{"compound": "FeAsS", "space_group": "P21/c", "method": "DFT (PBEsol)", "unit cell volume [Å³]": 167.7, "number of atoms in the cell": 12}
{"compound": "Cu2Ta3", "space_group": "P-3m1", "method": "DFT (PBEsol)", "unit cell volume [Å³]": 81.49, "number of atoms in the cell": 5, "volume per atom [Å³]": 16.30}
{"compound": "Bi2InO5", "space_group": "Pnma", "method": "r2SCAN meta-GGA", "unit cell volume (Z = 4) [Å³]": 475.2}
{"compound": "Ba2PdGeSi2", "space_group": "Pmm2", "method": "r²SCAN+rVV10", "unit cell volume (Z = 1) [Å³]": 155.5}
{"compound": "HfTeH2", "space_group": "R-3m", "method": "rev-vdW-DF2", "unit cell volume (hexagonal axes, Z = 6) [Å³]": 356.5}
{"compound": "cubic perovskite calcium stannate", "space_group": "Pm-3m", "method": "DFT-LDA", "unit cell volume (5 atoms) [Å³]": 63.21, "volume per atom [Å³]": 12.64}
{"compound": "Hg3Se2F2", "space_group": "I213", "method": "r²SCAN+rVV10", "unit cell volume (Z = 4) [Å³]": 570.9}
{"compound": "MgSn2Sb2", "space_group": "Cmc21", "method": "vdW-DF3-opt2", "unit cell volume [Å³]": 571.0, "number of atoms in the cell": 20}
{"compound": "BaPdSiGe2", "space_group": "Fmm2", "method": "r2SCAN meta-GGA", "unit cell volume [Å³]": 421.6, "number of atoms in the cell": 20}
{"compound": "potassium iodate", "space_group": "P21/m", "method": "r2SCAN meta-GGA", "unit cell volume (10 atoms) [Å³]": 194.3}
{"compound": "Sc3CoAl3Sn2", "space_group": "P-62m", "method": "GAM", "unit cell volume [Å³]": 167.8, "number of formula units Z": 1}
{"compound": "ordered Ba0.25Ca0.75Se", "space_group": "I4/mmm", "method": "HSE06 hybrid DFT", "unit cell volume [Å³]": 932.3, "number of atoms in the cell": 32, "volume per atom [Å³]": 29.13}